Computed values

Fm-3m La(110) on Pm-3m LaAlO3(110)
functional: r2SCAN+rVV10
remark: this method failed a lab check: work of separation
work of separation per unit area: 2.25 J/m^2

SrTlF<sub>5</sub> in C2/c, monoclinic
functional: G0W0 from r2SCAN (with r2SCAN's spin-orbit coupling added)
calculated G0W0+SOC direct band gap: 6.16 eV
calculated minimum direct gap minus fundamental gap from G0W0 with spin-orbit coupling: 0.05 eV